Computed values

Compound; Space group; Case; Theory; Remark; Result
L1₂-ordered Pt3Ag; -; single tungsten impurity atom; r2SCAN; it replaces Ag; "ΔH_soln (at solute saturation) -0.04 eV; relaxation volume ΔV_rel -1.5 Å³ per solute atom"
YCuAl; P-62m; dilute Zn solute; r2SCAN; it replaces Cu; "ΔH_soln (at solute saturation) -0.09 eV; relaxation volume ΔV_rel 3.2 Å³ per solute atom"
B2 FeRh; Pm-3m; single manganese impurity atom; r2SCAN; it replaces Fe; "ΔH_soln (at solute saturation) -0.03 eV; relaxation volume ΔV_rel 2.0 Å³ per solute atom; solute magnetic moment 3.9 μB"
intermetallic PrRhIn5; P4/mmm; single manganese impurity atom; r2SCAN; "it replaces Rh; 4f moments left out"; "ΔH_soln (at solute saturation) 0.19 eV; relaxation volume ΔV_rel 5.8 Å³ per solute atom; solute magnetic moment 3.5 μB"
niobium sulfide NbS; P-6m2; single manganese impurity atom; r2SCAN; it replaces Nb; "ΔH_soln (at solute saturation) 0.40 eV; relaxation volume ΔV_rel 0.7 Å³ per solute atom; solute magnetic moment 3.9 μB"
Nb4N5; I4/m; dilute P solute; r2SCAN; it replaces Nb; "ΔH_soln (at solute saturation) 3.03 eV; relaxation volume ΔV_rel 0.0 Å³ per solute atom"
hafnium tantalum carbide Hf5TaC6; C2/m; single sulfur impurity atom; r2SCAN; it replaces C; "ΔH_soln (at solute saturation) 1.43 eV; relaxation volume ΔV_rel 9.5 Å³ per solute atom"
Mn3SnN antiperovskite; -; single scandium impurity atom; r2SCAN; it replaces Mn; "ΔH_soln (at solute saturation) 1.41 eV; relaxation volume ΔV_rel 10.5 Å³ per solute atom"
eta-Fe5Si3; -; single molybdenum impurity atom; r2SCAN; it replaces Fe; "ΔH_soln (at solute saturation) 0.49 eV; relaxation volume ΔV_rel 4.2 Å³ per solute atom; solute magnetic moment 0.2 μB"
scandium indium oxide Sc6In2O; Fm-3m; single rhodium impurity atom; r2SCAN; it replaces In; "ΔH_soln (at solute saturation) 0.89 eV; relaxation volume ΔV_rel -10.2 Å³ per solute atom"